| compound | space group | theory | remark | energy relative to the P-4m2 order [meV/atom] |
|---|---|---|---|---|
| NiSiP2 | #46 | WC | doubtful: it includes the strain energy of another functional's geometry | 36.61 |